Calculated properties

PET-OMat-S (machine-learned potential) gives BaCr2Sb2S (P4/mmm) a cell volume (Z = 1) of 152.0 Å³.
r2SCAN+rVV10 gives the thallium nickel fluoride Tl2NiF4 (I4/mmm, no. 139) a unit cell volume of 223.6 Å³ and a number of atoms in the cell of 14.
DFT (PBE) gives ZnSnPAs (Pmm2, no. 25) a volume of the unit cell of 98.83 Å³ and a number of atoms in the cell of 4.
DFT (r2SCAN) gives the plutonium zirconium nitride PuZrN2 (I41/amd, no. 141) a conventional cell volume (16 atoms) of 215.7 Å³.
DFT (r2SCAN) gives Mg2Cd4Se2S3Te (Cm, no. 8) a unit cell volume of 653.3 Å³, a number of formula units Z of 2 and a volume per atom of 27.22 Å³.
DFT (r2SCAN) gives the strontium zinc gallium oxide SrZnGa2O5 (C2, no. 5) a unit-cell volume (Z = 2) of 230.3 Å³.
PW91 predicts that Sr2BiTaO6 (P4/mmm) has a volume of the unit cell of 158.3 Å³, a number of atoms in the cell of 10 and a volume per atom of 15.83 Å³.
DFT (PBE) predicts that the niobium tungsten oxide NbWO4 (Pmn21, no. 31) has a unit-cell volume (Z = 2) of 139.7 Å³.
PET-MAD-S 1.6 (machine-learned potential) predicts that In3AlN3As (P3m1, no. 156) has a cell volume (16 atoms) of 272.5 Å³.
PET-OMat-S (machine-learned potential) predicts that TaRh (P4/mmm) has a volume of the unit cell of 31.86 Å³ and a number of atoms in the cell of 2.
r2SCAN+rVV10 gives Pb6(Te2O6)(TeO3)2Br4 (C2/m) a conventional cell volume of 1016 Å³, a number of formula units Z of 2 and a volume per atom of 19.53 Å³.
r2SCAN+rVV10 gives the titanium telluride Ti5Te6 (R-3, no. 148) a cell volume V (hexagonal axes, 33 atoms) of 795.6 Å³ and a volume per atom of 24.11 Å³.
hybrid DFT (HSE06) gives the vanadium tungsten phosphide VWP2 (P-3m1, no. 164) a unit cell volume (Z = 1) of 53.99 Å³.
hybrid DFT (HSE06) gives Ca4Ga6O12(O2) (Fmm2, no. 42) a unit cell volume (Z = 4) of 1519 Å³.
DFT (PBEsol) gives the calcium zinc tin oxide Ca23ZnSn4O32 (Cmmm, no. 65) a unit cell volume (Z = 2) of 1685 Å³.
r2SCAN+D3(BJ) gives K2NaSbO4 (I-4, no. 82) a cell volume of 282.4 Å³, a number of formula units Z of 2 and a volume per atom of 17.65 Å³.